AlGaO6Sc2 (R3) / PBEsol / cell volume V (hexagonal axes) 309.8 Å³ / number of formula units Z 3 / volume per atom 10.33 Å³
Au3P2Y (Cm) / r2SCAN+rVV10 / cell volume V 3033 Å³ / number of formula units Z 24 / volume per atom 21.06 Å³
orthorhombic CrO4V / PBE / cell volume V (Z = 4) 282.5 Å³ / volume per atom 11.77 Å³
I8RbTl2U (P-1) / r2SCAN+U / cell volume V 574.4 Å³ / number of atoms in the cell 12
α-GaTe / RPBE (remark: it relaxed far from the starting structure) / cell volume V 1010 Å³ / number of formula units Z 12 / volume per atom 42.10 Å³
C5Mo3VW (Amm2) / CHGNet 0.3.0 (machine-learned potential) / cell volume V 204.4 Å³ / number of formula units Z 2
TiFeIrGa (F-43m) / AM05 / cell volume V 207.6 Å³ / number of atoms in the cell 16
B3 BeTe / PET-MAD-S 1.6 (machine-learned potential) / cell volume V (Z = 4) 181.3 Å³
MgS (P4_2/mnm) / r2SCAN / cell volume V 189.2 Å³ / number of formula units Z 4 / volume per atom 23.65 Å³
CsRb3Au7Sn2 (R3m) / r2SCAN / cell volume V (hexagonal axes) 1201 Å³ / number of formula units Z 3
As6Bi2Sn3 (R3m) / PBEsol / cell volume V (hexagonal axes) 813.0 Å³ / number of formula units Z 3
orthorhombic Ag2O4S / r2SCAN / cell volume V (Z = 8) 766.1 Å³
WO3 (P63) / r2SCAN / cell volume V 357.6 Å³ / number of formula units Z 6 / volume per atom 14.90 Å³
Li2SrSnO4 (I-42m) / r2SCAN / cell volume V 203.0 Å³ / number of atoms in the cell 16 / volume per atom 12.69 Å³
chalcopyrite As2CdSi (I-42d) / PBEsol / cell volume V (16 atoms) 380.1 Å³ / volume per atom 23.76 Å³
CrNb2P (C2) / PBE / cell volume V (Z = 8) 483.2 Å³
dhcp Pd / PBEsol / cell volume V 58.39 Å³ / number of atoms in the cell 4
YAl7N8 (P4/mmm) / PET-OMat-S (machine-learned potential) / cell volume V (16 atoms) 151.7 Å³
ZnZr (P-3m1) / AM05 / cell volume V (4 atoms) 75.68 Å³ / volume per atom 18.92 Å³
HfNV2 (P4/nmm) / vdW-DF-cx / cell volume V 101.4 Å³ / number of formula units Z 2 / volume per atom 12.68 Å³
MgAl6SiAs8 (P-42m) / r2SCAN / cell volume V 1102 Å³ / number of formula units Z 3
SbTcZr (Pnma) / r2SCAN / cell volume V 235.3 Å³ / number of formula units Z 4
AgIn4La5 (P4/mmm) / r2SCAN / cell volume V (10 atoms) 302.7 Å³
CNNb2W2 (P4mm) / PBEsol / cell volume V 75.12 Å³ / number of atoms in the cell 6
Cu2V (Cmcm) / r2SCAN / cell volume V 145.1 Å³ / number of atoms in the cell 12
CdZnSe2 (R3m) / PBEsol / cell volume V (hexagonal axes) 302.3 Å³ / number of formula units Z 3 / volume per atom 25.20 Å³
In4AlAsSb4 (R3m) / PET-MAD-S 1.6 (machine-learned potential) / cell volume V (hexagonal axes, 30 atoms) 973.1 Å³
Mg2CdSc3Ta3 (Fmm2) / PBEsol / cell volume V 718.6 Å³ / number of atoms in the cell 36
Ba2TiNbO6 (P4/mmm) / PBEsol / cell volume V 130.4 Å³ / number of atoms in the cell 10
HfS3TeW (P3m1) / r2SCAN+D3(BJ) / cell volume V 130.7 Å³ / number of formula units Z 1 / volume per atom 21.79 Å³
face-centered cubic Rh / PBE / cell volume V 56.57 Å³ / number of atoms in the cell 4 / volume per atom 14.14 Å³
CuGd3O6 (P-1) / r2SCAN / cell volume V (Z = 1) 133.6 Å³